Computed values

| crystal | symmetry | theory | unit cell volume [Å³] | number of formula units Z |
|---|---|---|---|---|
| Li3Bi | P63/mmc | MACE-MPA-0 (machine-learned potential) | 167.3 | 2 |